| crystal | space group | system | theory | remark | result |
|---|---|---|---|---|---|
| KSeO2F | P21/m | electrons | HSE06 with spin–orbit coupling | - | S (900 K, doping 1e+18 cm⁻³) -773 uV/K; S (900 K, doping 1e+19 cm⁻³) -575 uV/K; S (900 K, doping 1e+20 cm⁻³) -377 uV/K; S (900 K, doping 1e+21 cm⁻³) -183 uV/K |
| GaRbH₂AsO₄F₃ | C2/c | holes | HSE06 with spin–orbit coupling | The holes are so heavy that they may hop rather than move in bands, which the calculation assumes | S (900 K, doping 1e+18 cm⁻³) 869 uV/K; S (900 K, doping 1e+19 cm⁻³) 671 uV/K; S (900 K, doping 1e+20 cm⁻³) 473 uV/K; S (900 K, doping 1e+21 cm⁻³) 274 uV/K |
| GaAlO3 | Pna21 | electrons | HSE06 with spin–orbit coupling | - | S (900 K, doping 1e+18 cm⁻³) -501 uV/K; S (900 K, doping 1e+19 cm⁻³) -305 uV/K; S (900 K, doping 1e+20 cm⁻³) -130 uV/K |
| SiAsTe₃ | R-3 | electrons as charge carriers | HSE06 with spin–orbit coupling | - | S (900 K, doping 1e+18 cm⁻³) -522 uV/K; S (900 K, doping 1e+19 cm⁻³) -409 uV/K; S (900 K, doping 1e+20 cm⁻³) -236 uV/K; S (900 K, doping 1e+21 cm⁻³) -94 uV/K |
| monoclinic ZrLi₂O₃ | - | electrons as charge carriers | r2SCAN with spin–orbit coupling | - | S (900 K, doping 1e+18 cm⁻³) -674 uV/K; S (900 K, doping 1e+19 cm⁻³) -476 uV/K; S (900 K, doping 1e+20 cm⁻³) -287 uV/K; S (900 K, doping 1e+21 cm⁻³) -135 uV/K |
| RhInO₃ perovskite | - | electrons as charge carriers | r2SCAN with spin–orbit coupling | The undoped crystal's own electrons and holes change the coefficient by 10 μV/K or more up to 10¹⁹ per cm³ at 900 K, and the second set's often at heavier doping and lower temperature too. Those values hang on the gap, and on giving electrons and holes the same relaxation time. r2SCAN usually makes a gap too narrow. HSE06 gives these bands a gap of 2.17 eV | S (900 K, doping 1e+18 cm⁻³) -378 uV/K; S (900 K, doping 1e+19 cm⁻³) -562 uV/K; S (900 K, doping 1e+20 cm⁻³) -392 uV/K; S (900 K, doping 1e+21 cm⁻³) -208 uV/K |
| Na₅P₃O₁₀ | C2/c | electrons as charge carriers | r2SCAN with spin–orbit coupling | - | S (900 K, doping 1e+18 cm⁻³) -550 uV/K; S (900 K, doping 1e+19 cm⁻³) -353 uV/K; S (900 K, doping 1e+20 cm⁻³) -167 uV/K |
| Sc₄SeS₅ | C2/m | electrons as charge carriers | r2SCAN with spin–orbit coupling | The undoped crystal's own electrons and holes change the coefficient by 10 μV/K or more up to 10¹⁹ per cm³ at 600 K and up to 10¹⁹ at 900 K, and the second set's often at heavier doping and lower temperature too. Those values hang on the gap, and on giving electrons and holes the same relaxation time. r2SCAN usually makes a gap too narrow. HSE06 gives these bands a gap of 0.95 eV | S (900 K, doping 1e+18 cm⁻³) -153 uV/K; S (900 K, doping 1e+19 cm⁻³) -207 uV/K; S (900 K, doping 1e+20 cm⁻³) -185 uV/K; S (900 K, doping 1e+21 cm⁻³) -36 uV/K |
| Zn5Se4S | P3m1 | holes | r2SCAN with spin–orbit coupling | - | S (900 K, doping 1e+18 cm⁻³) 624 uV/K; S (900 K, doping 1e+19 cm⁻³) 428 uV/K; S (900 K, doping 1e+20 cm⁻³) 249 uV/K; S (900 K, doping 1e+21 cm⁻³) 116 uV/K |
| InYTeO₆ | P-31c | electrons as charge carriers | HSE06 with spin–orbit coupling | - | S (900 K, doping 1e+18 cm⁻³) -523 uV/K; S (900 K, doping 1e+19 cm⁻³) -326 uV/K; S (900 K, doping 1e+20 cm⁻³) -148 uV/K |
| B2 ScIr | Pm-3m | holes | HSE06 with spin–orbit coupling | - | S (900 K, doping 1e+18 cm⁻³) 24 uV/K; S (900 K, doping 1e+19 cm⁻³) 25 uV/K; S (900 K, doping 1e+20 cm⁻³) 31 uV/K; S (900 K, doping 1e+21 cm⁻³) 57 uV/K |
| AuGa5Te8 | C2 | electrons | r2SCAN with spin–orbit coupling | The undoped crystal's own electrons and holes change the coefficient by 10 μV/K or more up to 10¹⁸ per cm³ at 300 K, up to 10¹⁹ at 600 K and up to 10¹⁹ at 900 K, and the second set's often at heavier doping and lower temperature too. Those values hang on the gap, and on giving electrons and holes the same relaxation time. r2SCAN usually makes a gap too narrow. HSE06 gives these bands a gap of 0.44 eV | S (900 K, doping 1e+18 cm⁻³) -90 uV/K; S (900 K, doping 1e+19 cm⁻³) -128 uV/K; S (900 K, doping 1e+20 cm⁻³) -143 uV/K |
| RbPO₂F₂ | Pnma | holes | HSE06 with spin–orbit coupling | The holes are so heavy that they may hop rather than move in bands, which the calculation assumes | S (900 K, doping 1e+18 cm⁻³) 829 uV/K; S (900 K, doping 1e+19 cm⁻³) 630 uV/K; S (900 K, doping 1e+20 cm⁻³) 432 uV/K; S (900 K, doping 1e+21 cm⁻³) 230 uV/K |
| brucite (MgO₂H₂) | - | electrons as charge carriers | r2SCAN with spin–orbit coupling | - | S (900 K, doping 1e+18 cm⁻³) -536 uV/K; S (900 K, doping 1e+19 cm⁻³) -339 uV/K; S (900 K, doping 1e+20 cm⁻³) -157 uV/K |
| Au₂BaS₂ | I4₁/amd | holes | r2SCAN with spin–orbit coupling | - | S (900 K, doping 1e+18 cm⁻³) 721 uV/K; S (900 K, doping 1e+19 cm⁻³) 523 uV/K; S (900 K, doping 1e+20 cm⁻³) 325 uV/K; S (900 K, doping 1e+21 cm⁻³) 139 uV/K |
| Hf3TiO8 | I-42m | holes | r2SCAN with spin–orbit coupling | - | S (900 K, doping 1e+18 cm⁻³) 851 uV/K; S (900 K, doping 1e+19 cm⁻³) 653 uV/K; S (900 K, doping 1e+20 cm⁻³) 455 uV/K; S (900 K, doping 1e+21 cm⁻³) 261 uV/K |